Compound	Theory	Superconducting temperature at other mu star (0.10) [K]	Superconducting temperature at other mu star (0.16) [K]
D019 MoIr3	r2SCAN	0.87	0.11